First-principles data

* monoclinic magnesium pyroborate: r2SCAN formation energy -2.85 eV per atom
* Cs2LiMnO4 [Cmc2_1]: r2SCAN+U rms displacement along one axis at 298 K (Cs) 0.138 Å, rms displacement along one axis at 298 K (Li) 0.130 Å, rms displacement along one axis at 298 K (Mn) 0.108 Å, rms displacement along one axis at 298 K (O) 0.140 Å
* Hf2AlGe4 [P-4m2]: PBEsol bulk modulus 110 GPa
* RbPH2 [C2/c]: r2SCAN field gradient Vzz (Rb) 1.31 ×10²¹ V/m², field gradient's asymmetry (Rb) 0.83, quadrupole coupling size (Rb) 4.23 MHz, highest NQR line (Rb) 2.35 MHz, field gradient Vzz (P) -12.8 ×10²¹ V/m², field gradient's asymmetry (P) 0.78
* AgRhF4 [P2_1/c], holes: r2SCAN + SOC (remark: The undoped crystal's own electrons and holes change the coefficient by 10 μV/K or more up to 10¹⁸ per cm³ at 600 K and up to 10¹⁹ at 900 K, and the second set's often at heavier doping and lower temperature too. Those values hang on the gap, and on giving electrons and holes the same relaxation time. r2SCAN usually makes a gap too narrow. HSE06 gives these bands a gap of 2.27 eV) highest power factor over relaxation time (300 K) 8.1 ×10¹⁰ W/(m K² s), highest power factor over relaxation time (600 K) 19 ×10¹⁰ W/(m K² s), highest power factor over relaxation time (900 K) 24 ×10¹⁰ W/(m K² s)
* CrAsSe3 [Pnma]: r2SCAN+rVV10 elastic constant (C11) 53.6 GPa, elastic constant (C12) 32.1 GPa, elastic constant (C13) 19.7 GPa, elastic constant (C22) 112 GPa, elastic constant (C23) 19.0 GPa, elastic constant (C33) 36.5 GPa
* CaLaMgZn [P4mm]: r2SCAN (remark: metallic, and in good metals electrons carry most of the heat) bulk over shear modulus 2.15, longitudinal sound speed 3.72 km/s, transverse sound speed 1.99 km/s, mean sound speed 2.23 km/s, Debye temperature 217 K, minimum lattice thermal conductivity 0.46 W/(m K)
* Ca3O2(SO4) [Cmc2_1]: r2SCAN theoretical band gap 3.43 eV
* C32H32N2 [P-1]: r2SCAN+rVV10 shifted to the HSE06 gap onset of direct absorption at 1 per μm 3.34 eV, theoretical onset above band gap 0.06 eV, onset of direct absorption at 10 per μm 3.40 eV, direct absorption at 589 nm 0.00 per μm, efficiency of an ideal solar cell 0.5 μm thick by direct absorption 2.1 %
* In6Se3S2 [R-3m], 300 K: r2SCAN+rVV10 frequency below which heat is carried in 100 nm grains (50%) 41 cm-1, frequency below which heat is carried in 100 nm grains (90%) 111 cm-1
* NaCeSn [P6_3/mmc]: r2SCAN formation energy -0.58 eV per atom
* Ca2CuNiN2 [Pmmm]: r2SCAN mean Bader basin volume (Ca) 12.7 Å³, mean Bader basin volume (Cu) 17.3 Å³, mean Bader basin volume (Ni) 18.0 Å³, mean Bader basin volume (N) 14.3 Å³
* Ni4Cu3Zn2 [C2/m]: r2SCAN reflectance (450 nm) 55 %, reflectance (550 nm) 57 %, reflectance (633 nm) 60 %, reflectance (650 nm) 60 %
* CaMgS2 [P4/mmm]: PET-MAD-S 1.6 (machine-learned potential) lowest optical phonon at the zone centre (negative if imaginary) 114.9 cm⁻¹
* Mn2FeI6 [C2/m]: r2SCAN+U+rVV10 electron mass (at 17° from [10−1]) 5.6 m_e, electron mass (along b) 8.2 m_e, electron mass (at 14° from [101]) 38 m_e
* Cu3Ta8S24 [Pm]: r2SCAN theoretical band gap 0.00 eV
* La2MgPd4Zn3 [P-4m2]: r2SCAN colour CIELAB (L*) 79, colour CIELAB (a*) 3, colour CIELAB (b*) 7, colour CIELAB (C*) 7
* osmium sesquisilicide [Pbcn]: r2SCAN density 11.01 g/cm³, energy above competing phases -11 meV/atom, cohesive energy 6.50 eV/atom; vs experiment: density 11.15 g/cm³ (orthorhombic Ru2Ge3 type, X-ray density)
* amorphous IZO (Zn:In = 64:36): r2SCAN+rVV10 (remark: a learned potential made the glass) harmonic heat capacity (500 K) 0.489 J/(g K), harmonic heat capacity (600 K) 0.502 J/(g K)
* Ba2LaTaO6 [R-3]: G0W0+BSE (remark: doubtful) binding energy of the lowest direct exciton 0.670 eV, energy of the lowest bright exciton 4.683 eV, refractive index at 589 nm with excitons 2.207
* ordered Mg0.5Cd0.5Te [P3m1]: r2SCAN Frohlich binding (hole) 26 meV, Frohlich binding (electron) 11 meV
* LaFePoO6 [P-31c]: r2SCAN+U shifted to the HSE06 gap onset of direct absorption at 1 per μm 2.94 eV, theoretical onset above band gap 0.21 eV, onset of direct absorption at 10 per μm 3.88 eV, direct absorption at 589 nm 0.00 per μm, efficiency of an ideal solar cell 0.5 μm thick by direct absorption 4.3 %
* ZnIn2GeN4 [Fmm2]: PET-MAD-S 1.6 (machine-learned potential) volume 13.4 Å³ per atom
* calcium thiosilicate [Fddd]: r2SCAN elastic constant (C44) 13.5 GPa, elastic constant (C55) 20.7 GPa, elastic constant (C66) 20.5 GPa
* Cs3Y2BiTe6 [C2/m]: r2SCAN+rVV10 mean Bader charge (Cs) 0.75 e, mean Bader charge (Y) 1.89 e, mean Bader charge (Bi) 0.92 e, mean Bader charge (Te) -1.16 e
* Ca2InAlS5 [Cmc2_1], holes: r2SCAN + SOC Seebeck coefficient at 900 K (doping 1e+18 per cm³) 778 μV/K, Seebeck coefficient at 900 K (doping 1e+19 per cm³) 580 μV/K, Seebeck coefficient at 900 K (doping 1e+20 per cm³) 382 μV/K, Seebeck coefficient at 900 K (doping 1e+21 per cm³) 190 μV/K
* YBiO3 [R-3]: r2SCAN shifted to the HSE06 gap refractive index at long wavelengths 2.19, electronic permittivity 4.78, refractive index at 589 nm 2.26, birefringence at long wavelengths 0.034, birefringence at 589 nm 0.037, Abbe number 24
* La2Ti3O9 [P-1]: r2SCAN electron effective mass 2.70 electron masses
* K2MgHfTe4 [P2/m]: r2SCAN+rVV10 electron density of states mass 1.6 m_e, effective density of conduction states at 300 K 4.9e+19 per cm³, distance to the next conduction band 0.94 eV, hole mass 0.55 m_e, hole density of states mass 1.3 m_e, effective density of valence states at 300 K 3.6e+19 per cm³
* MgCu2SiS2Se2 [Fmm2]: HSE06 lowest optical phonon at the zone centre (negative if imaginary) 68.77 cm⁻¹
* Zr8C3ON4 [R-3m]: r2SCAN interband ε2 (0.5 eV) 60, interband ε2 (0.75 eV) 51, interband ε2 (1 eV) 31, interband ε2 (1.25 eV) 14, interband ε2 (1.5 eV) 7.9, interband ε2 (2 eV) 4.3
* zinc hexafluorogermanate [P-31c], 600 K: r2SCAN median free path (heat carriers) 9.8 nm, median speed (heat carriers) 2.5 km/s, median lifetime (heat carriers) 3.3 ps